r²SCAN+rVV10 run on MoSi7Se8S8 in P1 finished: volume of the unit cell = 609.8 Å³, number of formula units Z = 1
DFT (PBE) run on Nb3GeS4O in P-6m2 finished: volume of the unit cell (Z = 1) = 173.8 Å³
r2SCAN meta-GGA run on Na2Li2HfTe4 in C2/m finished: volume of the unit cell = 503.6 Å³, number of atoms in the cell = 18, volume per atom = 27.98 Å³
r²SCAN+rVV10 run on CsAlBr4 in Pnma finished: volume of the unit cell (24 atoms) = 875.8 Å³, volume per atom = 36.49 Å³
rVV10 run on ZrTaSn2S4Se4 in C2/m finished: volume of the unit cell = 571.7 Å³, number of formula units Z = 2
DFT (PBEsol) run on VMoSe5 in I4mm finished: volume of the unit cell = 488.2 Å³, number of atoms in the cell = 14
DFT (PBE) run on CsCl-type LuAu finished: volume of the unit cell = 44.24 Å³, number of atoms in the cell = 2
r2SCAN meta-GGA run on Zr3V2Ga4 in Pnma finished: volume of the unit cell (72 atoms) = 1259 Å³
r²SCAN-L run on TiCuPtAl in F-43m finished: volume of the unit cell (Z = 4) = 230.6 Å³
DFT (PBE) run on Gd2MoO6 in Ccce finished: volume of the unit cell = 492.8 Å³, number of atoms in the cell = 36, volume per atom = 13.69 Å³
MACE-MPA-0 (machine-learned potential) run on NaSr2OsS6 in Fm-3m finished: volume of the unit cell = 955.1 Å³, number of atoms in the cell = 40
r2SCAN meta-GGA run on Ba3Ir(CN)3 in P6_3/m finished: volume of the unit cell (Z = 2) = 430.8 Å³, volume per atom = 21.54 Å³
DFT (PBEsol) run on In in Im-3m finished: volume of the unit cell (2 atoms) = 51.77 Å³
HSE06 hybrid DFT run on FrAgSnCl6 in P312 finished: volume of the unit cell = 326.8 Å³, number of formula units Z = 1
r2SCAN meta-GGA run on BaSr4Mg5 in P4/mmm finished: volume of the unit cell = 379.0 Å³, number of formula units Z = 1, volume per atom = 37.90 Å³
DFT (PBEsol) run on PtAg in Pmmn finished: volume of the unit cell = 63.00 Å³, number of atoms in the cell = 4
DFT (PBE) run on Sr2ZrPbO6 in Fm-3m finished: volume of the unit cell = 607.8 Å³, number of formula units Z = 4
r2SCAN meta-GGA run on Rh3Pt5 in I-4m2 finished: volume of the unit cell = 235.9 Å³, number of formula units Z = 2
EAM (force field) run on Ti3Co4Al in P4/mmm finished: volume of the unit cell = 112.2 Å³, number of formula units Z = 1, volume per atom = 14.02 Å³
WC run on Rb3TaO8 in I-42m finished: volume of the unit cell = 390.4 Å³, number of formula units Z = 2
DFT (PBEsol) run on ScHfSnN in P6_3mc finished: volume of the unit cell = 130.7 Å³, number of atoms in the cell = 8
PET-MAD-S 1.6 (machine-learned potential) run on wurtzite SiGe in P6_3mc finished: volume of the unit cell (4 atoms) = 85.63 Å³
r2SCAN meta-GGA run on TaPt2Zn in P4/mmm finished: volume of the unit cell = 60.64 Å³, number of formula units Z = 1
HSE06 hybrid DFT run on Ca3SnPb2Te6 in C2/m finished: volume of the unit cell = 797.8 Å³, number of atoms in the cell = 24
r2SCAN meta-GGA run on CoInAgCu2 in Cmcm finished: volume of the unit cell (Z = 4) = 293.9 Å³
BEEF-vdW run on La2Ni4AlSi3 in P-4m2 finished: volume of the unit cell (10 atoms) = 167.0 Å³
r2SCAN meta-GGA run on Y2Ir2Zn in Immm finished: volume of the unit cell = 199.3 Å³, number of formula units Z = 2
HSE12s run on Ta2Ni in I4/mmm finished: volume of the unit cell (6 atoms) = 92.46 Å³, volume per atom = 15.41 Å³
r2SCAN meta-GGA run on Ca12Ag6In in Im-3 finished: volume of the unit cell (38 atoms) = 1167 Å³
r2SCAN meta-GGA run on MgCu2SiS2TeSe in Cc finished: volume of the unit cell = 697.0 Å³, number of atoms in the cell = 32
PET-OMat-S (machine-learned potential) run on LiCrS2 in C2/m finished: volume of the unit cell (Z = 2) = 126.8 Å³
PET-OMat-S (machine-learned potential) run on KFeO2 in Fd-3m (remark: not the ground state) finished: volume of the unit cell = 642.6 Å³, number of atoms in the cell = 32, volume per atom = 20.08 Å³